{"compound": "InTh₅Te₄", "space_group": "No. 10", "system": "(001) slab", "method": "the study of adsorption in HSE06+D4 (starting from r2SCAN+rVV10's structures)", "remark": "on one of two sides that nearly tie", "ΔE_C* (HSE06+D4) [eV]": 2.84}